{"formula": "Lu₂Ni₂Al", "sg": "Immm", "xc": "r2SCAN+rVV10", "volume of the unit cell (Z = 2) [Å³]": 172.8}
{"formula": "Hg₃S₂Te", "sg": "P3m1", "xc": "Stillinger-Weber (force field)", "volume of the conventional unit cell (Z = 1) [Å³]": 165.5}
{"formula": "FrAlCr₂O₈", "sg": "P3̄m1", "xc": "r2SCAN+U", "conventional cell volume [Å³]": 205.1, "number of atoms in the cell": 12}
{"formula": "Zr₂N₂S", "sg": "P3̄m1", "xc": "r2SCAN+rVV10", "volume of the unit cell (5 atoms) [Å³]": 72.45, "volume per atom [Å³]": 14.49}